Computed values

| formula | symmetry | system | method | remark | formation energy with Fermi level in mid gap [eV] |
|---|---|---|---|---|---|
| Ho2Si4CN6 | P21/c, no. 14 | oxygen at the nitrogen position, at (0.26, 0.53, 0.78), Wyckoff 4e, for the growth condition that minimizes the defect's E_f | r2SCAN with HSE06 band edges | - | 0.12 |
| InSbS3 | Pnma | N on S's site, site 4c at 0.31 0.25 0.21, in the growth that favours it most | r2SCAN+rVV10 with HSE06 band edges | - | 2.42 |
| SnTa2O6 | C2/c | F on O's site, site 8f at 0.07 0.08 0.59, in the growth that favours it most | r2SCAN with HSE06 band edges | further charges may be stable | 0.34 |
| ZnP2S6 | C2/c, no. 15 | fluorine at the sulfur position, 8f site at (0.11, 0.09, 0.59), most favorable growth conditions for the defect | r2SCAN with HSE06 band edges | - | 0.90 |
| Li2TaNbO6 | R3, no. 146 | hydrogen interstitial, at the defect's most favorable μ limit | r2SCAN with HSE06 band edges | - | -0.01 |
| MgMoTeO6 | P21212 | Mo on Te's site, in the growth that favours it most | r2SCAN+rVV10 with HSE06 band edges | further charges may be stable | 1.90 |
| scheelite-type yttrium orthotantalate | - | titanium at the tantalum position, at the defect's most favorable μ limit | r2SCAN with HSE06 band edges | further charges may be stable | -0.32 |
| Ca6Sb2AsP | P21/c, no. 14 | oxygen at the antimony position, at the defect's most favorable μ limit | r2SCAN+rVV10 with HSE06 band edges | - | 2.02 |
| enargite-type copper selenophosphate | - | nitrogen at the selenium position, 2a site (0, 0.15, 0.62), most favorable growth conditions for the defect | r2SCAN with HSE06 band edges | - | 1.59 |
| olivine-type Mg2SiSe4 | - | selenium vacancy defect, 8d (0.17, 0.52, 0.25), at the defect's most favourable chemical potentials | r2SCAN with HSE06 band edges | further charges may be stable | 2.02 |
| ordered Cd0.5Zn0.5Te | Cm, no. 8 | tellurium antisite on the cadmium site, 2a site (0, 0, 0), most favorable growth conditions for the defect | r2SCAN+rVV10 with HSE06 band edges | further charges may be stable | 1.34 |
| BiAl2Se4 | P4/nnc | Cl on Se's site, in the growth that favours it most | r2SCAN+rVV10 with HSE06 band edges | - | 0.71 |
| Mg2In2Se5 | P-3m1, no. 164 | magnesium vacancy defect, at the defect's most favorable μ limit | r2SCAN+rVV10 with HSE06 band edges | - | 1.74 |
| In2GaF5 | C2/c, no. 15 | tin at the gallium position, at the defect's most favorable μ limit | r2SCAN+rVV10 with HSE06 band edges | - | 0.91 |
| GeS (germanium(II) sulfide) | P21/m, no. 11 | germanium antisite on the sulfur site, at the defect's most favorable μ limit | r2SCAN+rVV10 with HSE06 band edges | further charges may be stable; The perfect crystal gains by a distortion that a defect or a carrier set off in another calculation, so it is probably unstable at 0 K, and these numbers are for the undistorted form | 1.30 |
| RbGe3As3 | Pnma, no. 62 | germanium vacancy defect, Wyckoff 4c, x = 0.41, y = 0.25, z = 0.74, in the chemical potential limit that most favors the defect | r2SCAN+rVV10 with HSE06 band edges | further charges may be stable | 1.65 |